cubic Y3Ru3InGa8 in Pm-3m, cubic was studied in r2SCAN, where its Y 4d PDOS at EF (states/eV/Y atom) equals 0.34, its Ru 4d PDOS at EF (states/eV/Ru atom) equals 0.67, its In 5s PDOS at EF (states/eV/In atom) equals 0.014, its In 5p PDOS at EF (states/eV/In atom) equals 0.32, its Ga 4s PDOS at EF (states/eV/Ga atom) equals 0.042 and its Ga 4p PDOS at EF (states/eV/Ga atom) equals 0.15.

orthorhombic V2Co3B2 in Cmmm, orthorhombic was studied in r2SCAN, where its volume-normalized absorption cross section of a small nanosphere in water (400–700 nm) equals 11 μm²/μm³ and its volume-normalized absorption cross section of a small nanosphere in water (700–1350 nm) equals 4.2 μm²/μm³.

Within r2SCAN, tetragonal Ni2AuGa2 in P4/mbm, tetragonal is found to have a volume-normalized absorption cross section of a small nanosphere in water (400–700 nm) of 15 μm²/μm³ and a volume-normalized absorption cross section of a small nanosphere in water (700–1350 nm) of 6.5 μm²/μm³.

monoclinic K2TcI2Br4 in C2/m, monoclinic was studied in r2SCAN+rVV10, where its convex hull distance ΔE_hull equals 10 meV/atom, its E_coh equals 3.06 eV/atom, its density ρ equals 4.16 g/cm³ and its energy of formation including the spin-orbit interaction equals -1.132 eV/atom.

Within r2SCAN, orthorhombic YCuIn in Pmma, orthorhombic is found to have an Y 4d PDOS at EF (states/eV/Y atom) of 0.80, a Cu 3d PDOS at EF (states/eV/Cu atom) of 0.078, an In 5s PDOS at EF (states/eV/In atom) of 0.030 and an In 5p PDOS at EF (states/eV/In atom) of 0.35.

cubic PdPtGe in F-43m, cubic was studied in PBEsol, where its computed band gap equals 0.00 eV.

Within r2SCAN, triclinic Ge3Se4O2 in P1, triclinic (+1.2% biaxial strain in the (010) plane) is found to have an energy relative to the unstrained structure of 1.402 meV/atom and an average in-plane normal stress (+ tensile, − compressive) of 0.795 GPa.

triclinic C22H15ClN2 in P-1, triclinic was studied in r2SCAN+rVV10, where its volume equals 10.0 Å³/atom.

Sc2PdAl3 in P63/mmc was studied in r2SCAN, where its real relative permittivity (n² − k²) at 633 nm equals -2.4 and its absorptive part ε2 of the complex permittivity for 633 nm light equals 19.

As on Te's site next to a vacancy of Te in zinc-blende CdTe in F-43m was studied in HSE06 (remark: the host may rearrange around As_Te–v_Te(-1)), where its pairing energy ((As_Te-V_Te)^-1 from As_Te^-1 + V_Te^0, energy cost of separating the pair) equals 0.19 eV.

Within r2SCAN, CaPd3 in Pm-3m is found to have an occupation n_4d per Pd atom of 9.5 and a centroid of the occupied Pd 4d PDOS (EF = 0) of -2.25 eV.

tetragonal BaMg2GeSi in I4mm, tetragonal was studied in r2SCAN, where its second-order elastic constant C11 equals 112 GPa, its second-order elastic constant C12 equals 18.2 GPa, its second-order elastic constant C13 equals 29.1 GPa, its second-order elastic constant C33 equals 81.1 GPa, its second-order elastic constant C44 equals 52.0 GPa and its second-order elastic constant C66 equals 38.2 GPa.

Within r2SCAN, the (10-12) surface of Pr2Ir3Al in P63/mmc is found to have a surface energy of 1.50 J/m².

monoclinic C14H10CdO6 in P2/c, monoclinic was studied in r2SCAN+rVV10, where its volume equals 9.9 Å³/atom.

Within r2SCAN and r2SCAN+rVV10, tetragonal Ba4SnTe5 in I4, tetragonal is found to have a static dielectric constant of 22.1.

Within SOGGA, tetragonal MgLaY in I4mm, tetragonal is found to have a density of electronic states g(E) within roughly 0.4 eV on either side of the Fermi level of 1.153 states/eV per atom and an energy relative to the composition-weighted average of MgLa2 and MgY2 in their P4/mmm forms of -1.802 meV/atom.

Within r2SCAN, YMgPd4 in F-43m is found to have a formation enthalpy of -0.70 eV/atom.

Within r2SCAN, orthorhombic Sc2SbTe in Pmmn, orthorhombic is found to have a density of electronic states g(E) within roughly 0.2 eV on either side of the Fermi level of 0.460 states/eV per atom, a Hill-averaged shear modulus GH of 42.20 GPa, an aggregate Young's modulus Y (VRH) of 104.8 GPa, a Poisson's ratio (Hill) of 0.242, a vL (polycrystal) of 4.780 km/s and a polycrystalline transverse sound velocity of 2.789 km/s.

monoclinic KGaI2 in Cm, monoclinic was studied in r2SCAN+rVV10, where its computed minimum vertical gap between the valence and conduction bands equals 2.16 eV and its computed band gap including spin-orbit coupling equals 2.10 eV.

orthorhombic C4H8N2O2 in Pbca, orthorhombic was studied in r2SCAN, where its r2SCAN band gap without spin-orbit coupling equals 4.95 eV.

orthorhombic HfAsS in Immm, orthorhombic was studied in r2SCAN, where its second-order elastic constant C11 equals 192 GPa, its second-order elastic constant C12 equals 38.4 GPa, its second-order elastic constant C13 equals 71.2 GPa, its second-order elastic constant C22 equals 311 GPa, its second-order elastic constant C23 equals 49.7 GPa and its second-order elastic constant C33 equals 208 GPa.

A Ge_S center in 2H-WS2 in P63/mmc, hexagonal was studied in r2SCAN+rVV10 with HSE06 band edges, where its zero-phonon line for hole capture in charge state -2 equals 1.03 eV, its Franck–Condon relaxation energy on hole trapping by the -2 charge state equals 0.11 eV, its average vibrational quantum for hole capture by a center of charge -2 equals 22 meV, its lower limit of the Huang-Rhys parameter for hole capture at q = -2 equals 5.1, its classical nonradiative hole-trapping barrier (defect charge -2 before capture) equals 1.83 eV and its luminescence band maximum for radiative capture of a hole by the defect with charge -2 equals 0.92 eV.

monoclinic Cs2WO4 in C2/m, monoclinic was studied in r2SCAN, where its average Cs Bader charge equals 0.89 e, its average W Bader charge equals 2.87 e and its average O Bader charge equals -1.16 e.

Within r2SCAN, trigonal MgHg2Zn3S6 in P3m1, trigonal (remark: without LO-TO splitting) is found to have a highest phonon wavenumber at q = 0 (without LO–TO splitting) of 388 cm^-1.